{"compound": "cubic calcium difluoride", "method": "LDA+U+SOC", "computed largest spacing between adjacent energy levels near the Fermi level [eV]": 7.035, "computed energy of the lowest unoccupied state relative to the highest occupied state [eV]": 7.035, "measured": "band gap = 12.2 eV"}
{"compound": "Sn2CdPbSe4", "space_group": "#2", "method": "HSE", "computed largest spacing between adjacent energy levels near the Fermi level [eV]": 0.770, "computed energy of the lowest unoccupied state relative to the highest occupied state [eV]": 0.770}
{"compound": "thortveitite-type indium digermanate", "space_group": "#12", "system": "substitutional Rh impurity at the Ge site, 1 in 8", "method": "HSEsol", "computed largest spacing between adjacent energy levels near the Fermi level [eV]": 2.283, "computed energy of the lowest unoccupied state relative to the highest occupied state [eV]": 2.283, "total spin moment ms of the cell [μB]": 1, "maximum spin magnetic moment on a single atom [μB]": 0.540, "measured": "undoped In2Ge2O7 (C2/m): band gap = 4.43 eV"}
{"compound": "Al2Ga6P3As5", "space_group": "#6", "system": "neutral P antisite on the As site (site 2 of 5), 32-atom cell", "method": "GW (G₀W₀@PBEsol)", "computed largest spacing between adjacent energy levels near the Fermi level [eV]": 1.695, "computed energy of the lowest unoccupied state relative to the highest occupied state [eV]": 1.695}
{"compound": "HgAg2SiSe2Te2", "space_group": "#5", "system": "substitutional Li impurity at the Hg site, 1 in 4", "method": "SCAN+rVV10", "computed largest spacing between adjacent energy levels near the Fermi level [eV]": 0.304, "computed energy of the lowest unoccupied state relative to the highest occupied state [eV]": 0.000}
{"compound": "double perovskite Sr2AlTaO6", "space_group": "Fm-3m", "system": "Te substituting for Ta, 1 in 4", "method": "GGA-PBEsol", "computed largest spacing between adjacent energy levels near the Fermi level [eV]": 1.749, "computed energy of the lowest unoccupied state relative to the highest occupied state [eV]": 0.080}
{"compound": "Hg2Cd4SeTe5", "space_group": "#156", "method": "r²SCAN", "computed largest spacing between adjacent energy levels near the Fermi level [eV]": 0.322, "computed energy of the lowest unoccupied state relative to the highest occupied state [eV]": 0.322}
{"compound": "ZnCd6S7", "space_group": "#22", "system": "substitutional Hg impurity at the Cd site (site 1 of 3), 1 in 12", "method": "WC", "computed largest spacing between adjacent energy levels near the Fermi level [eV]": 0.824, "computed energy of the lowest unoccupied state relative to the highest occupied state [eV]": 0.824}
{"compound": "Sr4Ba3O7", "space_group": "#71", "system": "substitutional Ca impurity at the Sr site (site 2 of 2), 1 in 8", "method": "HSE", "computed largest spacing between adjacent energy levels near the Fermi level [eV]": 3.824, "computed energy of the lowest unoccupied state relative to the highest occupied state [eV]": 3.824}
{"compound": "Al8As7Sb", "space_group": "#8", "system": "neutral Al antisite on the As site (site 4 of 7), 32-atom cell", "method": "DSH", "computed largest spacing between adjacent energy levels near the Fermi level [eV]": 0.251, "computed energy of the lowest unoccupied state relative to the highest occupied state [eV]": 0.000, "total spin moment ms of the cell [μB]": 2, "maximum spin magnetic moment on a single atom [μB]": 0.348}
{"compound": "Cd3PbSSe3", "space_group": "#25", "system": "substitutional Sb impurity at the Pb site, 1 in 4", "method": "HSE", "computed largest spacing between adjacent energy levels near the Fermi level [eV]": 1.207, "computed energy of the lowest unoccupied state relative to the highest occupied state [eV]": 1.207, "total spin moment ms of the cell [μB]": 1, "maximum spin magnetic moment on a single atom [μB]": 0.485}
{"compound": "wolframite-type indium orthovanadate", "space_group": "#13", "system": "substitutional Zr impurity at the In site, 1 in 4", "method": "SOGGA11", "computed largest spacing between adjacent energy levels near the Fermi level [eV]": 1.982, "computed energy of the lowest unoccupied state relative to the highest occupied state [eV]": 0.000}